Computed values

Within r2SCAN+rVV10, LaY₃Se₄ (P6₃/mmc) is found to have a magnetic moment per formula unit of 0.00 μB.
GdCuOSe (P4/nmm) was studied in r2SCAN (remark: other calculations of this phase find no net moment), where its magnetic moment per formula unit equals 7.0 μB.
Within r2SCAN, CuCrTe₂ (R3m) (remark: the magnetic order is undecided) is found to have a magnetic moment per formula unit of 3.05 μB.
SrMgPF (P4/nmm) was studied in r2SCAN+rVV10, where its magnetic moment per formula unit equals 0.00 μB.
MgPt3O6 (Cmmm) was studied in r2SCAN+rVV10, where its magnetic moment per formula unit equals 0.00 μB.
Within r2SCAN, MgNiGe (I4/mmm) is found to have a magnetic moment per formula unit of 0.20 μB.
Within r2SCAN, Pb₄CrV₃O₁₃ (R3m) (remark: another spin order may be lower) is found to have a magnetic moment per formula unit of 3.00 μB.
Within rev-vdW-DF2, MnS₂ (Fd-3m) is found to have a magnetic moment per formula unit of 2.84 μB.
CaMnB2O5 (P21/c) was studied in r2SCAN+U, where its magnetic moment per formula unit equals 0.00 μB.
Within PBEsol, LaZn₂Sn₂ (I4/mmm) is found to have a magnetic moment per formula unit of 0.00 μB.
Within r2SCAN, double perovskite La₂MgRhO₆ is found to have a magnetic moment per formula unit of 1.0 μB.
Within r2SCAN, KNbO₂(OH)₂ (Ama2) is found to have a magnetic moment per formula unit of 0.00 μB.
Mn₂IrPd (I4/mmm) was studied in r2SCAN, where its magnetic moment per formula unit equals 0.00 μB.
Within B3LYP, NiCO3 (R-3c) is found to have a magnetic moment per formula unit of 0.00 μB.
Within r2SCAN+U, RbSrCo₂O₄ (I-4) is found to have a magnetic moment per formula unit of 1.00 μB.
VFeZn (I4mm) was studied in r2SCAN, where its magnetic moment per formula unit equals 0.41 μB.
Sr₃Rh₂O₇ (I4/mmm) was studied in r2SCAN, where its magnetic moment per formula unit equals 2.19 μB.
SrEuIr4Ge4 (Cmmm) was studied in PBEsol (remark: another spin order may be lower), where its magnetic moment per formula unit equals 6.89 μB.
AgH (F-43m) was studied in r2SCAN+rVV10, where its magnetic moment per formula unit equals 0.00 μB.
NdVO4 (I41/amd) was studied in r2SCAN (remark: 4f moments left out), where its magnetic moment per formula unit equals 0.00 μB.
SrVAlS4 (P4/nbm) was studied in LDA (remark: another spin order may be lower), where its magnetic moment per formula unit equals 2.00 μB.
Within r2SCAN, YTaRu₂Os₂Sn₂ (P-4m2) is found to have a magnetic moment per formula unit of 0.00 μB.
Ca9Si4O16(O2) (P21) was studied in HSE06, where its magnetic moment per formula unit equals 0.00 μB.
Within r2SCAN+rVV10, Cr₄Sb₂P₃ (Pm) (remark: the magnetic order is undecided) is found to have a magnetic moment per formula unit of 1.39 μB.
CuS2O5 (C2/c) was studied in r2SCAN+rVV10, where its magnetic moment per formula unit equals 0.00 μB.
Within PBEsol, WCo₄Al₃ (I4/mmm) (remark: another spin order may be lower) is found to have a magnetic moment per formula unit of 2.87 μB.
Within r2SCAN+rVV10, LiSiO(OH)₃ (P1) is found to have a magnetic moment per formula unit of 0.00 μB.
Within r2SCAN, VBe₄C₃ (P6₃/mmc) (remark: the magnetic order is undecided) is found to have a magnetic moment per formula unit of 0.8 μB.
Hf₃TiO₈ (P-1) was studied in r2SCAN, where its magnetic moment per formula unit equals 0.00 μB.
Within PBE, YMoSbO₆ (P2₁) is found to have a magnetic moment per formula unit of 0.00 μB.
Ti₃AlN (Pm-3m) was studied in PBEsol, where its magnetic moment per formula unit equals 0.00 μB.
Within r2SCAN, Cu₂AsPS₄ (Pmn2₁) is found to have a magnetic moment per formula unit of 0.00 μB.